DFT results

crystal, symmetry, functional, result
ZrCuSiAs-type LaMnAsO, -, r²SCANh, unit cell volume (8 atoms) 155.7 Å³; volume per atom 19.46 Å³
C12H4I4Se2S4, P-1, HSE06+D3(BJ), unit cell volume 442.1 Å³; number of atoms in the cell 26
D019 Ti3In, P63/mmc, PET-MAD-S 1.6 (machine-learned potential), unit cell volume (8 atoms) 143.7 Å³
CuCd2GaS4, I-42m, hybrid DFT (HSE06), unit cell volume (16 atoms) 354.8 Å³; volume per atom 22.17 Å³
GeSiO4, Pmn21, SevenNet-l3i5+D3(BJ) (machine-learned potential), unit cell volume 104.3 Å³; number of atoms in the cell 12
Fe2CoSn, F-43m, DFT (r2SCAN), unit cell volume (16 atoms) 213.0 Å³
Ni2GeSi, P21/m, PET-OMat-S (machine-learned potential), unit cell volume 103.1 Å³; number of atoms in the cell 8
MgLa2Y, P4/mmm, hybrid DFT (HSE06), unit cell volume (4 atoms) 135.3 Å³
GeSnF4, P4/nmm, DFT-LDA, unit cell volume (12 atoms) 167.7 Å³; volume per atom 13.98 Å³
Cd2MgSe2Te, Imm2, DFT (PBEsol), unit cell volume (12 atoms) 354.6 Å³
MgBe15Si16As16P16, P1, r²SCANh, unit cell volume 1148 Å³; number of formula units Z 1
EuNi2Ga, P63/mmc, hybrid DFT (HSE06), unit cell volume (Z = 2) 151.0 Å³
Sr2LuNbO6, Amm2, MACE-MPA-0 (machine-learned potential), unit cell volume (Z = 2) 299.1 Å³
beta-divanadium hydride, C2/m, DFT (PBE), unit cell volume 58.16 Å³; number of formula units Z 2
ScAsTe, P4/nmm, PET-MAD-S 1.6 (machine-learned potential), unit cell volume (6 atoms) 132.5 Å³; volume per atom 22.08 Å³
HfSn3Zr4O2, Fmmm, mBEEF, unit cell volume 771.2 Å³; number of atoms in the cell 40